Calculations on CrCl2F [Immm] with hybrid DFT (HSE06) yield a theoretical least direct gap of 4.04 eV.
With DFT (r2SCAN), we obtain for BaNi9As5 [P6_3/mmc] a colour CIELAB (L*) of 76, a colour CIELAB (a*) of 1, a colour CIELAB (b*) of 7 and a colour CIELAB (C*) of 7.
Calculations on Ni6Ga2O9 [R-3] with r2SCAN+U yield a density of 6.50 g/cm³.
With DFT (r2SCAN), we obtain for TiFeIr4Zn2 [P4/mmm] a nearest neighbours (Fe–Ir) of 2.60 Å, a nearest neighbours (Ir–Zn) of 2.60 Å and a nearest neighbours (Ti–Ir) of 2.63 Å.
With DFT-PBEsol, we obtain for a (100)-oriented Nb2Si surface [I4/mcm] (6.1 Å thick) a density of states within about 0.2 eV of the Fermi level of 1.486 states/eV per atom.
Calculations on Rb3Sc3NpS8 [R-3m] with r2SCAN+rVV10 yield an electrons per atom (filled shells, Rb 4p) of 6.0, a band centre from the valence band top (filled shells, Rb 4p) of -10.97 eV, an electrons per atom (filled shells, Sc 3d) of 1.6, an electrons per atom (filled shells, Np 6d) of 2.4, an electrons per atom (filled shells, Np 5f) of 3.9 and a band centre from the valence band top (filled shells, Np 5f) of -0.82 eV.
Calculations on RbVO(PO4) [P2_12_12_1] with r2SCAN+U yield a vibrational free energy (50 K) of 81 meV/atom, a vibrational free energy (100 K) of 79 meV/atom, a vibrational free energy (200 K) of 68 meV/atom, a vibrational free energy (298 K) of 49 meV/atom, a vibrational free energy (600 K) of -40 meV/atom and a vibrational free energy (1000 K) of -210 meV/atom.
With hybrid DFT (HSE06), we obtain for Cs2LiIn3F12 [R-3m] a theoretical band gap of 6.55 eV.